Li6AlTa24Se49 (Cm) / r2SCAN+rVV10 / ρ: 6.74 g/cm³ / formation energy with respect to competing phases: 50 meV per atom / E_coh: 5.29 eV atom⁻¹ / density of states at the Fermi level: 0.35 per eV per atom